DFT results

## cubic VN(100)/orthorhombic Li₂PdO₂(011) interface
r²SCAN+rVV10 with HSE06 band edges results
remark: this method failed a lab check: a barrier's change between two metals on one substrate
electron injection barrier: 0.714 eV
hole injection barrier: 2.53 eV

## Dy/AlAs(110)
r²SCAN with HSE06 band edges results
remark: this method failed a lab check: a barrier's change between two contacts on one III–V crystal; this method failed a lab check: a barrier's change between two nitrides or other such compounds on Si or Ge; 4f levels left out
electron injection barrier: 0.81 eV
hole injection barrier: 1.18 eV

## ErGa₃/4H-SiC(0001̄)
r²SCAN with HSE06 band edges results
remark: this method failed its lab check; 4f levels left out
electron injection barrier: 1.73 eV
hole injection barrier: 1.40 eV

## NiAl(110) in contact with Li₂O(111) (antifluorite structure)
r²SCAN+rVV10 with HSE06 band edges results
electron injection barrier: 5.37 eV

## Pd(111) in contact with LaPO₄(010) (monazite structure)
r²SCAN+rVV10 with HSE06 band edges results
electron injection barrier: 4.21 eV

## ML MoS₂/Pt(110) interface
r²SCAN+rVV10 with HSE06 band edges results
remark: this method failed a lab check: a barrier's change between two contacts, against spectra
electron injection barrier: 0.871 eV
hole injection barrier: 1.207 eV

## cubic SrTl(100)/tetragonal CuPN₂(110) interface, coincidence cell 3
r²SCAN+rVV10 with HSE06 band edges results
remark: this method failed a lab check: a barrier's change between two metals on one substrate
electron injection barrier: 2.13 eV
hole injection barrier: 1.16 eV

## a-Nd₀.₉Sc₀.₁O₁.₅/GaN
r²SCAN with hybrid band edges results
remark: a learned potential made the glass; this method failed a lab check: barrier for electrons; 4f levels left out
conduction band discontinuity (Nd₀.₉Sc₀.₁O₁.₅ relative to GaN): 1.665 eV